Q: What does r2SCAN give for trigonal Li4Lu2HfPt9Be38 (space group P3m1)?
A: The volume of the conventional unit cell is 543.2 Å³ and the number of formula units Z is 1.

Task: estimate the LDA result for pyrite-type IrO2.
Answer: volume of the conventional unit cell (Z = 4) 113.0 Å³

Task: estimate the r2SCAN+rVV10 result for hexagonal VPdS2 (space group P-6m2).
Answer: volume of the conventional unit cell (Z = 1) 62.80 Å³

Task: estimate the r2SCAN result for YFeAl (space group Imma).
Answer: volume of the conventional unit cell 224.0 Å³ and number of atoms in the cell 12

Q: What does MACE-MPA-0 (machine-learned potential) give for orthorhombic K2LiGaAs2 (space group Cmce)?
A: The volume of the conventional unit cell is 1218 Å³, the number of atoms in the cell is 48 and the volume per atom is 25.37 Å³.

Q: What does MACE-MPA-0 (machine-learned potential) give for rhombohedral NaHP2O6 (space group R32)?
A: The volume of the conventional unit cell (hexagonal axes, 30 atoms) is 226.4 Å³ and the volume per atom is 7.546 Å³.

Task: estimate the r2SCAN result for L21 Ru2MnGa.
Answer: volume of the conventional unit cell (Z = 4) 212.6 Å³

Q: What does HSE06 give for tetragonal Cs2GeBrCl4I (space group I4mm)?
A: The volume of the conventional unit cell is 635.1 Å³, the number of formula units Z is 2 and the volume per atom is 35.28 Å³.

Task: estimate the r2SCAN result for cubic RbCaRhH6 (space group F-43m).
Answer: volume of the conventional unit cell (36 atoms) 496.8 Å³ and volume per atom 13.80 Å³

Task: estimate the PBEsol result for Cu3TaS2Te2 (space group Cmm2).
Answer: volume of the conventional unit cell 360.8 Å³ and number of formula units Z 2

Task: estimate the r2SCAN+D3(BJ) result for orthorhombic Sr2Ga3 (space group Cmcm).
Answer: volume of the conventional unit cell 547.0 Å³ and number of formula units Z 4

Q: What does r2SCAN give for Bi2O2Se (space group C2/c)?
A: The volume of the conventional unit cell is 404.6 Å³ and the number of atoms in the cell is 20.

Task: estimate the MACE-MPA-0 (machine-learned potential) result for cubic Pb2AlTaO6 (space group Fm-3m).
Answer: volume of the conventional unit cell (Z = 4) 501.7 Å³

Task: estimate the PBEsol result for Ba2InAsO6 (space group P4/mmm).
Answer: volume of the conventional unit cell (Z = 1) 135.3 Å³

Q: What does r2SCAN give for K2NiO2 (space group Ibam)?
A: The volume of the conventional unit cell is 334.2 Å³ and the number of atoms in the cell is 20.

Task: estimate the SevenNet-l3i5 (machine-learned potential) result for BaPbSO5 (space group Cm).
Answer: volume of the conventional unit cell 570.4 Å³, number of formula units Z 4 and volume per atom 17.82 Å³

Task: estimate the MACE-MPA-0 (machine-learned potential) result for tetragonal MgZnBiSbN4 (space group I-4m2).
Answer: volume of the conventional unit cell 209.9 Å³ and number of formula units Z 2

Q: What does PBE+D3(BJ) give for tetragonal PbSi4C5 (space group I-4)?
A: The volume of the conventional unit cell is 230.7 Å³, the number of atoms in the cell is 20 and the volume per atom is 11.54 Å³.

Task: estimate the revTPSS result for fcc Ti.
Answer: volume of the conventional unit cell 67.71 Å³, number of atoms in the cell 4 and volume per atom 16.93 Å³

Q: What does LDA give for rhombohedral CaZnSSe (space group R3m)?
A: The volume of the conventional unit cell (hexagonal axes) is 306.5 Å³ and the number of atoms in the cell is 12.

Q: What does vdW-DF3-opt2 give for rhombohedral NaBO2 (space group R-3c)?
A: The volume of the conventional unit cell (hexagonal axes, Z = 18) is 775.4 Å³.

Q: What does SevenNet-0 (machine-learned potential) give for orthorhombic VWCu2 (space group Cmmm)?
A: The volume of the conventional unit cell is 105.9 Å³, the number of atoms in the cell is 8 and the volume per atom is 13.23 Å³.

Q: What does PET-OMat-S (machine-learned potential) give for monoclinic CrNiB8 (space group C2/m)?
A: The volume of the conventional unit cell (Z = 2) is 150.9 Å³.

Task: estimate the PBEsol result for monoclinic In5P2AsNSb (space group Cm).
Answer: volume of the conventional unit cell 500.2 Å³ and number of atoms in the cell 20